Computed values

compound & symmetry & functional & formation energy [eV/atom] \\
\hline
Ga$_{2}$S$_{2}$ClI & Pmm2 & r2SCAN+rVV10 & -0.83 \\